Calculated properties

The (10-10) face of trigonal Ni12Al11Si (space group P-3m1) (non-spin-polarized) was studied in DFT-r2SCAN, where its surface energy γ equals 2.01 J/m2.

S on N's site in Sr2TaN3 (space group C2/c) (site 8f at 0.17 0.34 0.37, in the growth that favours it most) was studied in r²SCAN with HSE06 band edges, where its charge-state 0 formation energy (E_F at the VB maximum) equals 2.16 eV, its charge-state -1 formation energy (E_F at the VB maximum) equals 5.11 eV and its charge-state -2 formation energy (E_F at the VB maximum) equals 8.42 eV.

triclinic Mn3Cr3V2O16 (space group P1) was studied in DFT-HSE06, where its largest unsigned sphere-projected magnetic moment among manganese sites equals 2.72 Bohr magnetons, its largest unsigned sphere-projected magnetic moment among chromium sites equals 2.37 Bohr magnetons, its largest unsigned sphere-projected magnetic moment among vanadium sites equals 0.15 Bohr magnetons and its largest unsigned sphere-projected magnetic moment among oxygen sites equals 0.13 Bohr magnetons.

Within DFT-r2SCAN, monoclinic Na7O2(PO4) (space group P2_1) is found to have a theoretical density of 2.53 g cm⁻³, an energy relative to competing phases of 27 meV per atom and a cohesive energy of 3.91 eV per atom.

orthorhombic MgMo2O5 (space group Cmcm) was studied in r²SCAN+U and HSE06, where its static dielectric constant equals 12.5.

Within DFT-r2SCAN, A15 Mo3Al (300 K) is found to have a 50% thermal conductivity accumulation frequency of 108 cm-1 and a 90% thermal conductivity accumulation frequency of 174 cm-1.

Within PBEsol0, tetragonal CaZnSe2 (space group I-42d) is found to have a mean atomic volume of 24.9 Å³/atom.

Within DFT-r2SCAN, monoclinic Ag3PaO4 (space group C2/m) is found to have a mean atomic volume of 14.9 Å³/atom.